GeSi3C4 (#121) was studied in r²SCAN, where its modulus of rigidity (G) equals 192 GPa and its E-modulus equals 445 GPa.
Within r²SCAN, Mn2La2Si2N (#12) is found to have a modulus of rigidity (G) of 60.7 GPa, an E-modulus of 148 GPa, a ν of 0.21, a crystallographic density Dx of 5.79 g/cc, a bulk modulus of 84.7 GPa and an A^U of 0.43.
Within r²SCAN+D3(BJ)-ATM, ScCa2O3Cl (#129) (keeping the Sr2ScO3Cl lattice) (remark: without LO-TO splitting) is found to have a top zone-centre optical mode of 697 1/cm.
N2H8OsBr6 (#139) was studied in HSE, where its calculated direct gap Eg^dir equals 1.44 eV.
Within r²SCAN+rVV10, C10H10O4Te2 (#2) is found to have an electron effective mass of 1.35 mₑ.
W substituting for Ta (W_Ta) in TaBi3O7 (#2) (at (0, 0, 0.5) on the 1b Wyckoff position) was studied in HSE, where its trap level Et − Ev (0/1+) equals 2.65 eV and its trap depth Ec − Et (0/1+) equals 1.08 eV.
Within r²SCAN, GaCu3S4 (#121) is found to have a zz component of the Ga electric-field-gradient tensor in its principal axis system of -0.30 ×10²¹ V/m², a η of the EFG at Ga of 0.00, an absolute value of the nuclear quadrupole coupling constant of gallium of 1.24 MHz, a highest pure quadrupole resonance frequency of gallium of 0.619 MHz, a zz component of the S electric-field-gradient tensor in its principal axis system of 4.63 ×10²¹ V/m² and a η of the EFG at S of 0.15.
The (11-20) surface of IrPd5 (P-6m2) (4.1 Å film) was studied in HSE, where its average DOS within approximately ±0.2 eV of the Fermi level equals 0.849 states/eV per atom.
Rh6TaTi (#123) was studied in r²SCAN, where its electronic DOS at the Fermi energy equals 0.56 per eV per atom.
Pd2RhMg3Y3 (#189) was studied in r²SCAN, where its electronic DOS at the Fermi energy equals 0.59 per eV per atom.
Zn2CdSe3 (#9) was studied in r²SCAN+rVV10, where its energy above the convex hull equals 7 meV/atom, its atomisation energy per atom equals 2.92 eV/atom and its crystallographic density Dx equals 5.48 g/cc.
Within r²SCAN, Al4PdNi2Co (#166) is found to have a mean Bader charge on cobalt atoms of -1.95 e, a mean Bader charge on nickel atoms of -1.60 e, a mean Bader charge on palladium atoms of -2.28 e and a mean Bader charge on aluminum atoms of 1.86 e.